DFT results

Within r2SCAN, Ca3Cd2P4 (space group C2/m) is found to have a cell volume of 402.1 Å³, a number of atoms in the cell of 18 and a volume per atom of 22.34 Å³. orthorhombic In3GaP3As (space group Amm2, No. 38) was studied in PET-OMAD-S (machine-learned potential), where its cell volume equals 395.6 Å³ and its number of formula units Z equals 2. monoclinic Be5TeS4 (space group P2_1, No. 4) was studied in HSE06, where its cell volume equals 314.4 Å³ and its number of formula units Z equals 2. geikielite (magnesium titanium trioxide) was studied in r2SCAN, where its cell volume (hexagonal axes) equals 306.9 Å³ and its number of atoms in the cell equals 30. SnPbGe2 (space group Pmn21) was studied in PBE, where its cell volume equals 255.3 Å³ and its number of formula units Z equals 2. orthorhombic Ni2CuAg3 (space group Amm2, No. 38) was studied in EAM (force field), where its cell volume equals 176.2 Å³ and its number of formula units Z equals 2. Within r2SCAN, α-Fe2O3 (space group R-3c) is found to have a cell volume (hexagonal axes, 30 atoms) of 298.8 Å³. Within r2SCAN+rVV10, tetragonal monogermane (space group I4_1/amd, No. 141) is found to have a cell volume of 170.8 Å³, a number of formula units Z of 4 and a volume per atom of 8.540 Å³. Within r2SCAN, monoclinic BaSrAu2Sn (space group C2, No. 5) is found to have a cell volume of 290.1 Å³ and a number of atoms in the cell of 10. tetragonal TaVGe (space group P4/nmm, No. 129) was studied in HSE06, where its cell volume equals 90.50 Å³ and its number of atoms in the cell equals 6. 2H-vanadium(IV) selenide (space group P6_3/mmc, No. 194) was studied in rev-vdW-DF2, where its cell volume equals 120.4 Å³ and its number of formula units Z equals 2. L12 HfRh3 was studied in r2SCAN, where its cell volume equals 60.04 Å³ and its number of formula units Z equals 1. Within PET-OMat-S (machine-learned potential), rhombohedral Mg2Sc3MnS8 (space group R-3m, No. 166) is found to have a cell volume (hexagonal axes) of 894.2 Å³, a number of formula units Z of 3 and a volume per atom of 21.29 Å³. Within SevenNet-0 (machine-learned potential), tetragonal MgY2ScAs (space group P4/mmm, No. 123) is found to have a cell volume of 151.2 Å³, a number of atoms in the cell of 5 and a volume per atom of 30.23 Å³. Within HSE06, orthorhombic LiCaBi (space group Pnma, No. 62) is found to have a cell volume of 312.1 Å³, a number of formula units Z of 4 and a volume per atom of 26.01 Å³. Within r2SCAN, monoclinic Hf2TiSiO8 (space group P2/m, No. 10) is found to have a cell volume (12 atoms) of 129.1 Å³. Within PBEsol, monoclinic IrCo3Ni (space group Cm, No. 8) is found to have a cell volume (Z = 2) of 114.5 Å³. Within r2SCAN+rVV10, MgPbO3 (space group R3c) is found to have a cell volume (hexagonal axes) of 358.0 Å³, a number of atoms in the cell of 30 and a volume per atom of 11.93 Å³. Within PBEsol, trigonal InAl2P3 (space group P3m1, No. 156) is found to have a cell volume of 132.2 Å³, a number of formula units Z of 1 and a volume per atom of 22.03 Å³. Within r2SCAN, cubic TiNi4Te (space group F-43m, No. 216) is found to have a cell volume (Z = 4) of 313.0 Å³. Ca7TiN6 (space group Ibam) was studied in r2SCAN, where its cell volume (56 atoms) equals 916.2 Å³ and its volume per atom equals 16.36 Å³. B3 zinc monoxide was studied in MACE-MPA-0 (machine-learned potential), where its cell volume (8 atoms) equals 99.40 Å³. monoclinic Cs2HfCl4Br2 (space group C2/m, No. 12) was studied in r2SCAN, where its cell volume (18 atoms) equals 590.7 Å³ and its volume per atom equals 32.82 Å³. Within HSE06, orthorhombic carborundum (space group Cmc2_1, No. 36) is found to have a cell volume (72 atoms) of 747.4 Å³ and a volume per atom of 10.38 Å³. orthorhombic ScCuSTe (space group Pmm2, No. 25) was studied in r2SCAN, where its cell volume (4 atoms) equals 86.87 Å³. Zr2Ni (space group I4/mcm) was studied in LDA, where its cell volume (12 atoms) equals 206.4 Å³ and its volume per atom equals 17.20 Å³. Within r2SCAN, orthorhombic manganese(IV) oxide (space group Pbcn, No. 60) is found to have a cell volume (12 atoms) of 108.4 Å³. tetragonal InScTe (space group P4/nmm, No. 129) was studied in PBEsol, where its cell volume equals 171.1 Å³ and its number of atoms in the cell equals 6. Tl2TiS3 (space group P21/m) was studied in r2SCAN, where its cell volume equals 287.9 Å³ and its number of atoms in the cell equals 12. orthorhombic TlBiSiTe4 (space group I222, No. 23) was studied in r2SCAN, where its cell volume (Z = 2) equals 530.2 Å³. hexagonal ThRh4Si6 (space group P-6m2, No. 187) was studied in r2SCAN, where its cell volume equals 166.3 Å³ and its number of formula units Z equals 1. orthorhombic ordered Zr0.5Ti0.5Si (space group Pmn2_1, No. 31) was studied in LDA, where its cell volume (8 atoms) equals 124.4 Å³.